Computed values

r2SCAN run on copper indium selenide (CuInSe₂) (P4̄m2) finished: unit-cell volume (4 atoms) = 98.32 Å³, volume per atom = 24.58 Å³
r²SCAN+rVV10 run on Cs₃FeBr₅ (I4/mcm) finished: cell volume V = 1356 Å³, number of formula units Z = 4
r2SCAN run on MgZnO2 (P-6m2) finished: volume of the conventional unit cell = 44.63 Å³, number of formula units Z = 1, volume per atom = 11.16 Å³
PBE run on PdPtBe₂ (Fm3̄m) finished: volume of the conventional unit cell = 182.7 Å³, number of formula units Z = 4
r2SCAN run on CaPt₈P₂ (C2/m) finished: unit-cell volume = 355.3 Å³, number of formula units Z = 2
vdW-DF run on Cs₂PoI₆ (I4/m) finished: unit cell volume = 942.7 Å³, number of atoms in the cell = 18
SevenNet-l3i5 (machine-learned potential) run on PbGe₃ (I4̄2d) finished: volume of the conventional unit cell = 452.1 Å³, number of atoms in the cell = 16
PBEsol run on zirconium cobalt trihydride (ZrCoH₃) (Cmcm) finished: cell volume = 152.7 Å³, number of atoms in the cell = 20, volume per atom = 7.636 Å³
PBEsol+D3(BJ) run on BiTeF (P6₃mc) finished: volume of the unit cell = 151.1 Å³, number of atoms in the cell = 6, volume per atom = 25.18 Å³
r2SCAN run on AlMoC₂ (P6̄m2) finished: unit-cell volume = 45.95 Å³, number of formula units Z = 1
r2SCAN run on LiMnAuAl (F-43m) finished: cell volume V = 239.0 Å³, number of formula units Z = 4
PBE run on LaAu₂Si₂ (I4/mmm) finished: unit cell volume = 198.2 Å³, number of atoms in the cell = 10
PET-OMat-S (machine-learned potential) run on RbWO₃ (Pm3̄m) finished: cell volume V = 66.97 Å³, number of formula units Z = 1
PBEsol run on MgCd₅Te₆ (R3) finished: cell volume (hexagonal axes, 36 atoms) = 1225 Å³, volume per atom = 34.04 Å³
MACE-MPA-0+D3(BJ) (machine-learned potential) run on Ga₄P₂AsSb (R3m) finished: cell volume V (hexagonal axes) = 547.3 Å³, number of atoms in the cell = 24, volume per atom = 22.80 Å³
mBEEF run on CaAuAlSi2 (I-4m2) finished: cell volume = 184.9 Å³, number of atoms in the cell = 10, volume per atom = 18.49 Å³